Crystal; Space group; Theory; Result
hexagonal WO2; P6_3/mmc; r2SCAN+rVV10; magnetic moment 0.00 μB per formula unit
monoclinic Ba3MgO4; P2_1/m; r2SCAN meta-GGA; magnetic moment 0.00 μB/formula unit